{"formula": "Ir3Th7 (D10_2, P63mc, 20 atoms per cell)", "source": "lab-measured", "volume of the unit cell": "551.3 Å³, or 27.56 Å³ per atom"}
{"formula": "Li (cI2, Im-3m, 2 atoms per cell, 298 K)", "source": "lab-measured", "volume of the unit cell": "43.22 Å³, or 21.61 Å³ per atom"}